Computed values

Formula & Space group & Method & Remark & Total magnetic moment per formula unit [μB] \\
\hline
Ba2NiReO6 & Fm-3m & r2SCAN & - & 1.95 \\
MgTi36InSi16N18 & Pm & r2SCAN & - & 0.00 \\
antiperovskite GaMn$_3$C & - & PW91 & other calculations of this phase find no net moment & 3.86 \\
GaNbSbO5 & P-1 & r²SCAN+rVV10 & - & 0.00 \\
TlCsSe$_2$ & C2/c, #15 & r2SCAN & - & 0.00 \\
KNpBr6 & C2/m & r²SCAN+rVV10 & - & 0.00 \\
Ni$_3$Rh$_3$Mn$_2$ & P-4m2, #115 & PBE & another spin order may be lower & 6.58 \\
silver aluminum sulfide & R-3m, #166 & HSEsol & - & 0.00 \\